Computed values

* monoclinic Ga4O8Sn in No. 12, conduction electrons: r2SCAN with spin–orbit coupling thermopower at 600 K for a doping level of 1e+18 cm⁻³ -420 μV/K, thermopower at 600 K for a doping level of 1e+19 cm⁻³ -228 μV/K, thermopower at 600 K for a doping level of 1e+20 cm⁻³ -78 μV/K
* orthorhombic AsSY in No. 62, hole carriers: r2SCAN with spin–orbit coupling (remark: The undoped crystal's own electrons and holes change the coefficient by 10 μV/K or more up to 10¹⁹ per cm³ at 300 K, up to 10¹⁹ at 600 K and up to 10²⁰ at 900 K, and the second set's often at heavier doping and lower temperature too. Those values, of which some even have their sign reversed, hang on the gap, and on giving electrons and holes the same relaxation time. r2SCAN usually makes a gap too narrow) thermopower at 600 K for a doping level of 1e+18 cm⁻³ -63 μV/K, thermopower at 600 K for a doping level of 1e+19 cm⁻³ -11 μV/K, thermopower at 600 K for a doping level of 1e+20 cm⁻³ 68 μV/K
* Sn3F8 in P21/c, holes: r2SCAN with spin–orbit coupling thermopower at 600 K for a doping level of 1e+18 cm⁻³ 760 μV/K, thermopower at 600 K for a doping level of 1e+19 cm⁻³ 562 μV/K, thermopower at 600 K for a doping level of 1e+20 cm⁻³ 364 μV/K, thermopower at 600 K for a doping level of 1e+21 cm⁻³ 170 μV/K
* rhombohedral F3MoNa3O3 in No. 146, hole carriers: r2SCAN with spin–orbit coupling (remark: The holes are so heavy that they may hop rather than move in bands, which the calculation assumes) thermopower at 600 K for a doping level of 1e+18 cm⁻³ 847 μV/K, thermopower at 600 K for a doping level of 1e+19 cm⁻³ 649 μV/K, thermopower at 600 K for a doping level of 1e+20 cm⁻³ 450 μV/K, thermopower at 600 K for a doping level of 1e+21 cm⁻³ 249 μV/K
* triclinic RbS2Sb in No. 2, conduction electrons: HSE06 with spin–orbit coupling thermopower at 600 K for a doping level of 1e+18 cm⁻³ -706 μV/K, thermopower at 600 K for a doping level of 1e+19 cm⁻³ -508 μV/K, thermopower at 600 K for a doping level of 1e+20 cm⁻³ -310 μV/K, thermopower at 600 K for a doping level of 1e+21 cm⁻³ -119 μV/K
* rhombohedral OPPrZn, conduction electrons: r2SCAN with spin–orbit coupling thermopower at 600 K for a doping level of 1e+18 cm⁻³ -690 μV/K, thermopower at 600 K for a doping level of 1e+19 cm⁻³ -492 μV/K, thermopower at 600 K for a doping level of 1e+20 cm⁻³ -295 μV/K, thermopower at 600 K for a doping level of 1e+21 cm⁻³ -110 μV/K
* triclinic Na4O4Ti in No. 2, conduction electrons: r2SCAN with spin–orbit coupling thermopower at 600 K for a doping level of 1e+18 cm⁻³ -523 μV/K, thermopower at 600 K for a doping level of 1e+19 cm⁻³ -327 μV/K, thermopower at 600 K for a doping level of 1e+20 cm⁻³ -146 μV/K
* cubic N2O6Sr in No. 205, hole carriers: HSE06 with spin–orbit coupling (remark: The holes are so heavy that they may hop rather than move in bands, which the calculation assumes) thermopower at 600 K for a doping level of 1e+18 cm⁻³ 837 μV/K, thermopower at 600 K for a doping level of 1e+19 cm⁻³ 638 μV/K, thermopower at 600 K for a doping level of 1e+20 cm⁻³ 440 μV/K, thermopower at 600 K for a doping level of 1e+21 cm⁻³ 240 μV/K